Task: estimate the r2SCAN meta-GGA result for Pd3Cu3In2 (Pmmm, No. 47).
Answer: R at λ = 450 nm 54 %, R at λ = 550 nm 61 %, R at λ = 633 nm 64 % and R at λ = 650 nm 65 %

Q: What does r2SCAN meta-GGA give for LaMg2Au2Ge2 (R-3m, No. 166)?
A: The ρλ product along the least favorable axis is 27.2 ×10⁻¹⁶ Ω m².

Q: What does r2SCAN meta-GGA give for SrLa3Mg4 (Pmmm, No. 47)?
A: The density of states at the Fermi level is 0.91 per eV per atom.

Q: What does DFT (PBEsol) give for Sr3CaRh6Mg2 (R3m)?
A: The bulk modulus K is 91 GPa.